At the DFT-r2SCAN level, CaZn$_2$Si$_2$ in I4/mmm, tetragonal (remark: doubtful) shows a conventional cell volume (Z = 2) of 179.3 Å³.